Simulation summary

| Formula | Symmetry | Functional | Average Bader charge of Hf [e] | Average Bader charge of Ti [e] |
|---|---|---|---|---|
| Hf5Ti | Imm2, #44 | DFT (r2SCAN) | -0.05 | 0.26 |